Computed values

r2SCANh gives Sn7PdSr16O32 (P2/m, No. 10) a unit-cell volume (Z = 1) of 818.2 Å³. DFT-PBEsol gives FeCo4Sn (C2/m) a unit-cell volume of 142.8 Å³ and a number of formula units Z of 2. Stillinger-Weber (force field) predicts that Cd2SSe (Pmc21, No. 26) has a unit-cell volume of 209.8 Å³, a number of formula units Z of 2 and a volume per atom of 26.23 Å³. r2SCAN+rVV10 gives Cu2SiSeO6 (Immm) a unit-cell volume of 213.0 Å³ and a number of atoms in the cell of 20. PET-OMAD-S+D3(BJ) (machine-learned potential) predicts that GaInSc2N4 (P2/m, No. 10) has a unit-cell volume of 86.81 Å³ and a number of formula units Z of 1. DFT-r2SCAN predicts that Sc4CoNi3 (P4/mmm) (remark: doubtful) has a unit-cell volume (8 atoms) of 124.9 Å³ and a volume per atom of 15.62 Å³. DFT-PBEsol predicts that Zr2CN (R-3m) has a unit-cell volume (hexagonal axes, Z = 3) of 147.4 Å³. DFT-PBEsol predicts that Tm2S3 (Ia-3, No. 206) has a unit-cell volume of 1895 Å³ and a number of formula units Z of 16. DFT-r2SCAN gives Zr2N2Te (P-3m1, No. 164) a unit-cell volume (Z = 1) of 83.90 Å³. DFT (LDA) predicts that PbSn8Si (I-4, No. 82) has a unit-cell volume of 634.7 Å³ and a number of formula units Z of 2. AM05 predicts that ordered ScAl0.5In0.5 (Fm-3m, No. 225) has a unit-cell volume (16 atoms) of 325.2 Å³. r2SCAN+D3(BJ) gives C2H6Cl5TaSe (Cmc21, No. 36) a unit-cell volume of 1032 Å³ and a number of formula units Z of 4.